Computed values

[GGA-PBEsol] Ba2SrAu in #59: unit-cell volume (8 atoms) = 354.1 Å³
[r²SCAN] BaSc4Ir3Cu in #129: volume of the unit cell (18 atoms) = 377.8 Å³
[GGA-PBEsol] ordered PbS0.5Se0.5 in #156: unit cell volume = 133.0 Å³, number of atoms in the cell = 4
[HSE06] Al2MoVN4 in #156: unit-cell volume (Z = 1) = 70.99 Å³